First-principles data

[HSE06] diamond cubic Si (Fd-3m), Sn on Si's site next to interstitial Cl (remark: shallow levels aren't counted): min. stable charge state = 0 e
[r²SCAN with HSE06 band edges] Zn3BeSe4 (P-43m), Se vacancy: ZPL position for hole capture by a center of charge +1 = 1.74 eV, relaxation energy for hole capture in charge state +1 = 1.15 eV, ⟨ħω⟩ (h⁺ capture, initial q = +1) = 15 meV, Huang–Rhys factor S (lower bound, hole capture, q = +1) = 75.9, classical barrier for nonradiative hole capture in charge state +1 = 0.08 eV, PL peak position for radiative hole capture by the +1 charge state = 0.60 eV
[r2SCAN] monoclinic LaAu2In3 (C2/m), (001) facet (remark: perhaps lowered by a distortion): surface formation energy = 0.87 J/m^2
[GLLB-SC] monoclinic ScOF, (010) facet, 5.1 Å film: calculated lowest direct bandgap = 6.806 eV
[r2SCAN] La3Ag2Sn4 (C2/m): mean atomic volume = 28.1 Å^3/atom
[r2SCAN] rhombohedral Ca4In3 (R-3), (11-20) facet, 14.5 Å film: workfunction = 2.91 eV
[SevenNet-0+D3(BJ) (machine-learned potential)] trigonal RbAgSiCl6 (P312): G_VRH = 3.86 GPa, polycrystalline Young's modulus (Hill) = 10.75 GPa, elastic constant C11 = 26.90 GPa, elastic constant C12 = 18.90 GPa, elastic constant C13 = 12.26 GPa, elastic constant C33 = 16.76 GPa
[r²SCAN+U] orthorhombic Sc2NpPuO8 (Cmmm): net spin moment = 0.42 μB per atom
[r²SCAN+rVV10] HfS2(0001) (P-3m1) on HgCdTe2(100) (P-4m2) [zincblende (110)]: work of separation = 0.20 J/m^2, shortest interfacial contact distance = 3.54 Å, interfacial dipole = 0.18 eV
[r2SCAN] tetragonal NdAg2Ge2 (I4/mmm), (101) facet, terminated by Ag over Ge: workfunction = 4.56 eV
[r²SCAN+rVV10] monoclinic Ba5P5I3 (C2/m): ω_max = 491 cm^-1, average phonon frequency = 135 cm^-1, θD (from mean phonon frequency) = 259 K, largest gap in the vibrational density of states (VDOS) = 111 cm^-1, vibrational zero-point energy = 25.1 meV atom⁻¹, specific heat cv at 298 K = 0.252 kJ/(kg K)
[HSE06] Pb2BiI (R-3m): mean atomic volume = 37.4 Å^3/atom
[r²SCAN+rVV10] tetragonal ZnInGaTe4 (I-4): electron band mass = 0.32 m₀
[PBEsol] Cd5InHg2Zn4S12 (P3m1), middle pair (remark: doubtful: the reference from which the result counts may be unsound): E_int of the pair (< 0 for attraction) = 0.084 eV
[HSE06] trigonal Ge3Si2C (P3m1), +3% uniaxial strain along [0001], other dimensions held: near-Fermi-level density of states (DOS, window half-width ≈ 0.4 eV) = 0.070 states/eV per atom
[r²SCAN+D3(BJ)-ATM] trigonal Sr3VSi2O8 (P-3m1), Sn at the Si position, 1 in 6: calculated largest energy gap near the Fermi level = 1.181 eV, calculated energy gap between occupied and unoccupied states = 1.181 eV
[r2SCAN] tetragonal Na4Ag3Al10Si4 (P4/nmm): modulus of rigidity = 30 GPa, elastic modulus (E) = 77 GPa
[r²SCAN+rVV10] C16H16N4O (P-1): mean atomic volume = 8.7 Å^3/atom
[r2SCAN] hexagonal La3BeVS7 (P63): pressure derivative of the band gap = -24.0 meV/GPa, calculated band gap volume deformation potential = 1.42 eV, calculated direct-gap volume deformation potential aV = 1.11 eV, d ln μ/d ln V of the magnetic moment μ = 0.08, bulk modulus under hydrostatic loading = 59.3 GPa
[r²SCAN + SOC] Na2Si3O7 (P21/c): r2SCAN Eg w/ SOC = 5.04 eV
[r2SCAN] La2Pd6Ge (R-3m): average volume of lanthanum atoms by Bader partitioning = 20.2 Å3, average volume of palladium atoms by Bader partitioning = 19.3 Å3, average volume of germanium atoms by Bader partitioning = 15.4 Å3
[r2SCAN] cubic HoS (Fm-3m), (100) facet, terminated by HoS over HoS: out-of-plane displacement of outer holmium atoms (positive away from the slab centre) = -0.20 Å, out-of-plane displacement of outer sulfur atoms (positive away from the slab centre) = 0.17 Å
[r2SCAN] tetragonal Pt4CuZn5 (P4/mmm): real part of the dielectric function at 633 nm = -9.8, Im(ε) at 633 nm = 14
[r²SCAN+U] orthorhombic TlNiPdF5 (Imma): electron band mass = 2.10 m₀
[r²SCAN+rVV10] monoclinic SrGa2Br4 (C2/m): electron band mass = 0.88 m₀
[r2SCAN] tetragonal Zr2Pt2GaBi (I-42d), (001) facet, terminated by a half layer of Pt over Zr2GaBi, from the bulk band edges: CBM depth below vacuum = 3.53 eV
[r²SCAN shifted to the HSE06 gap] K2Na2P4O12·2H2O (P-1): photon energy hν at the 1 per micron onset of direct absorption = 7.95 eV, calculated offset of the absorption onset above the band gap = 0.63 eV, photon energy hν at the 10 per micron onset of direct absorption = 9.05 eV, α at 589 nm (direct transitions only) = 0.00 per μm, ideal solar cell efficiency for a 0.5 μm thick absorber with direct absorption only = 0.0 %
[PBEsol] BePb2SSe2 (P-3m1): wavenumber of the lowest-lying optical phonon at the Brillouin zone centre (negative if imaginary) = -83.93 cm^-1
[r2SCAN] monoclinic Hg2SnF8 (C2/m): enthalpy of formation = -2.11 eV per atom
[r2SCAN] tetragonal YSeF (P4/nmm): highest Γ-point phonon frequency of the simulation cell = 323.8 cm^-1
[r²SCAN+rVV10] Ruddlesden-Popper Ba2SnO4 (I4/mmm): degree of elongation of the equilibrium particle shape = 1, flatness of the equilibrium crystal habit = 1.49, surface area fraction of the dominant form on the equilibrium crystal shape = 44 %, surface energy weighted by Wulff facet area fractions = 0.99 J/m^2, formation energy ΔEf for a 5 nm crystallite = -2.558 eV per atom, Wulff crystal sphericity = 0.864
[r²SCAN+rVV10] trigonal CsBiHgBr6 (P312): centre of gravity of the occupied Hg 5d states with respect to the top of the valence band = -5.26 eV, Br 4p PDOS per atom integrated over occupied states = 5.5, centre of gravity of the occupied Br 4p states with respect to the top of the valence band = -1.20 eV